Simulation summary

| Crystal | Symmetry | Case | Theory | Density of states within about 0.2 eV of the Fermi energy [states/eV per atom] |
|---|---|---|---|---|
| AlAs$_2$B$_4$Sb$_3$ | Imm2 | ε = +2.25% along [001], all other strain components zero | AM05 | 0.084 |